With B1WC, we obtain for CrMn2I6 (C2/m) (remark: other calculations of this phase find no net moment) a magnetic moment of 14.00 μB per formula unit.